crystal & symmetry & theory & result \\
\hline
EuNi2As2 & I4/mmm & DFT-r2SCAN & Drude plasma frequency 3.79 eV; v_F,rms 4.01 ×10⁵ m/s; ρ_0λ product 14.4 ×10⁻¹⁶ Ω m²; ħω_p,min 3.74 eV; maximum plasma frequency 3.88 eV; product of resistivity and electron mean free path along the most favourable axis 14.3 ×10⁻¹⁶ Ω m² \\
Ba6PtAgAu & P-31c & DFT-r2SCAN & Drude plasma frequency 2.00 eV; v_F,rms 3.91 ×10⁵ m/s; ρ_0λ product 49.8 ×10⁻¹⁶ Ω m²; ħω_p,min 1.68 eV; maximum plasma frequency 2.52 eV; product of resistivity and electron mean free path along the most favourable axis 32.2 ×10⁻¹⁶ Ω m² \\
Ni2PdPtTe6 & R3 & DFT-r2SCAN & Drude plasma frequency 2.86 eV; v_F,rms 4.06 ×10⁵ m/s; ρ_0λ product 26.2 ×10⁻¹⁶ Ω m²; ħω_p,min 2.76 eV; maximum plasma frequency 2.91 eV; product of resistivity and electron mean free path along the most favourable axis 25.4 ×10⁻¹⁶ Ω m² \\
beta-brass (CuZn) & - & DFT-r2SCAN & Drude plasma frequency 9.94 eV; v_F,rms 14.2 ×10⁵ m/s; ρ_0λ product 7.09 ×10⁻¹⁶ Ω m² \\
CaFe2Ge3 & Cmcm & DFT-r2SCAN & Drude plasma frequency 1.08 eV; v_F,rms 2.25 ×10⁵ m/s; ρ_0λ product 104 ×10⁻¹⁶ Ω m²; ħω_p,min 0.97 eV; maximum plasma frequency 1.18 eV; product of resistivity and electron mean free path along the most favourable axis 93.3 ×10⁻¹⁶ Ω m² \\
Ba2AgO & P2_1/c & r2SCAN+rVV10 & Drude plasma frequency 2.18 eV; v_F,rms 3.15 ×10⁵ m/s; ρ_0λ product 35.7 ×10⁻¹⁶ Ω m²; ħω_p,min 0.86 eV; maximum plasma frequency 3.12 eV; product of resistivity and electron mean free path along the most favourable axis 17.6 ×10⁻¹⁶ Ω m² \\
La3Zn3Al8 & Immm & DFT-r2SCAN & Drude plasma frequency 3.45 eV; v_F,rms 4.81 ×10⁵ m/s; ρ_0λ product 21.7 ×10⁻¹⁶ Ω m²; ħω_p,min 3.12 eV; maximum plasma frequency 3.74 eV; product of resistivity and electron mean free path along the most favourable axis 19.7 ×10⁻¹⁶ Ω m² \\
SrAuCd & Pnma & DFT-r2SCAN & Drude plasma frequency 3.95 eV; v_F,rms 5.53 ×10⁵ m/s; ρ_0λ product 19.3 ×10⁻¹⁶ Ω m²; ħω_p,min 3.55 eV; maximum plasma frequency 4.38 eV; product of resistivity and electron mean free path along the most favourable axis 15.0 ×10⁻¹⁶ Ω m² \\
Ti5Pt4Au & P4/mmm & DFT-r2SCAN & Drude plasma frequency 4.66 eV; v_F,rms 4.52 ×10⁵ m/s; ρ_0λ product 10.8 ×10⁻¹⁶ Ω m²; ħω_p,min 4.02 eV; maximum plasma frequency 4.94 eV; product of resistivity and electron mean free path along the most favourable axis 9.52 ×10⁻¹⁶ Ω m² \\
Ca2AuAl7 & P-4m2 & DFT-r2SCAN & Drude plasma frequency 4.17 eV; v_F,rms 8.44 ×10⁵ m/s; ρ_0λ product 24.8 ×10⁻¹⁶ Ω m²; ħω_p,min 1.70 eV; maximum plasma frequency 4.96 eV; product of resistivity and electron mean free path along the most favourable axis 17.8 ×10⁻¹⁶ Ω m² \\
YPt5Sn2 & Immm & DFT-r2SCAN & Drude plasma frequency 4.17 eV; v_F,rms 6.65 ×10⁵ m/s; ρ_0λ product 20.1 ×10⁻¹⁶ Ω m²; ħω_p,min 2.55 eV; maximum plasma frequency 4.89 eV; product of resistivity and electron mean free path along the most favourable axis 13.2 ×10⁻¹⁶ Ω m² \\
Hf5TaCo6 & Immm & DFT-r2SCAN & Drude plasma frequency 3.55 eV; v_F,rms 3.91 ×10⁵ m/s; ρ_0λ product 16.7 ×10⁻¹⁶ Ω m²; ħω_p,min 3.38 eV; maximum plasma frequency 3.69 eV; product of resistivity and electron mean free path along the most favourable axis 15.7 ×10⁻¹⁶ Ω m² \\
YIr2Si & I4_1/amd & DFT-r2SCAN & Drude plasma frequency 2.51 eV; v_F,rms 3.64 ×10⁵ m/s; ρ_0λ product 29.5 ×10⁻¹⁶ Ω m²; ħω_p,min 2.13 eV; maximum plasma frequency 2.68 eV; product of resistivity and electron mean free path along the most favourable axis 26.3 ×10⁻¹⁶ Ω m² \\
YRh2Al & Fm-3m & DFT-r2SCAN & Drude plasma frequency 2.66 eV; v_F,rms 5.13 ×10⁵ m/s; ρ_0λ product 38.8 ×10⁻¹⁶ Ω m² \\
Li2PtH2 & Immm & DFT-r2SCAN & Drude plasma frequency 4.44 eV; v_F,rms 10.8 ×10⁵ m/s; ρ_0λ product 27.9 ×10⁻¹⁶ Ω m²; ħω_p,min 1.02 eV; maximum plasma frequency 5.93 eV; product of resistivity and electron mean free path along the most favourable axis 16.1 ×10⁻¹⁶ Ω m² \\
TaNb6 & I4/mmm & DFT-r2SCAN & Drude plasma frequency 8.24 eV; v_F,rms 5.83 ×10⁵ m/s; ρ_0λ product 4.50 ×10⁻¹⁶ Ω m²; ħω_p,min 7.84 eV; maximum plasma frequency 8.43 eV; product of resistivity and electron mean free path along the most favourable axis 4.24 ×10⁻¹⁶ Ω m² \\
BaY3Ru & P63/mmc & DFT-r2SCAN & Drude plasma frequency 2.09 eV; v_F,rms 2.82 ×10⁵ m/s; ρ_0λ product 35.0 ×10⁻¹⁶ Ω m²; ħω_p,min 1.75 eV; maximum plasma frequency 2.65 eV; product of resistivity and electron mean free path along the most favourable axis 23.3 ×10⁻¹⁶ Ω m² \\
Mg2ZrAg & P4/mmm & DFT-r2SCAN & Drude plasma frequency 3.98 eV; v_F,rms 5.23 ×10⁵ m/s; ρ_0λ product 17.4 ×10⁻¹⁶ Ω m²; ħω_p,min 3.36 eV; maximum plasma frequency 4.25 eV; product of resistivity and electron mean free path along the most favourable axis 15.5 ×10⁻¹⁶ Ω m² \\
Hf3NbZn2 & P4/mmm & DFT-r2SCAN & Drude plasma frequency 4.38 eV; v_F,rms 3.84 ×10⁵ m/s; ρ_0λ product 10.7 ×10⁻¹⁶ Ω m²; ħω_p,min 2.20 eV; maximum plasma frequency 5.14 eV; product of resistivity and electron mean free path along the most favourable axis 7.98 ×10⁻¹⁶ Ω m² \\
Ce2Rh2Ga & P-1 & DFT-r2SCAN & Drude plasma frequency 1.53 eV; v_F,rms 1.32 ×10⁵ m/s; ρ_0λ product 30.5 ×10⁻¹⁶ Ω m²; ħω_p,min 1.26 eV; maximum plasma frequency 1.91 eV; product of resistivity and electron mean free path along the most favourable axis 21.5 ×10⁻¹⁶ Ω m² \\
La3Ga2Al9 & Immm & DFT-r2SCAN & Drude plasma frequency 3.93 eV; v_F,rms 6.80 ×10⁵ m/s; ρ_0λ product 23.1 ×10⁻¹⁶ Ω m²; ħω_p,min 3.72 eV; maximum plasma frequency 4.05 eV; product of resistivity and electron mean free path along the most favourable axis 21.5 ×10⁻¹⁶ Ω m² \\
Ti3Ni2Au & P-3m1 & DFT-r2SCAN & Drude plasma frequency 1.97 eV; v_F,rms 1.82 ×10⁵ m/s; ρ_0λ product 26.3 ×10⁻¹⁶ Ω m²; ħω_p,min 1.94 eV; maximum plasma frequency 2.05 eV; product of resistivity and electron mean free path along the most favourable axis 25.3 ×10⁻¹⁶ Ω m² \\
La2Pt2Si & Immm & DFT-r2SCAN & Drude plasma frequency 2.97 eV; v_F,rms 4.10 ×10⁵ m/s; ρ_0λ product 24.9 ×10⁻¹⁶ Ω m²; ħω_p,min 2.50 eV; maximum plasma frequency 3.60 eV; product of resistivity and electron mean free path along the most favourable axis 18.7 ×10⁻¹⁶ Ω m² \\
Ba3PtBi3 & C2/m & r2SCAN+rVV10 & Drude plasma frequency 1.89 eV; v_F,rms 3.77 ×10⁵ m/s; ρ_0λ product 56.0 ×10⁻¹⁶ Ω m²; ħω_p,min 1.02 eV; maximum plasma frequency 2.85 eV; product of resistivity and electron mean free path along the most favourable axis 27.6 ×10⁻¹⁶ Ω m² \\